{"formula": "amorphous SiO2/largely crystalline HfO2 with a mixed oxide layer of 75% Ca and 25% Sn", "xc": "r²SCAN", "remark": "a learned potential made the glass", "Vth change [V]": -0.666, "thickness added by the inserted layer [Å]": 2.219, "E_form per cation w.r.t. crystalline oxide [eV]": -0.311}
{"formula": "amorphous SiO2/largely crystalline HfO2 with a mixed oxide layer of 75% Sn and 25% Na", "xc": "r²SCAN", "remark": "a learned potential made the glass", "Vth change [V]": -0.454, "thickness added by the inserted layer [Å]": 2.459, "E_form per cation w.r.t. crystalline oxide [eV]": 0.185}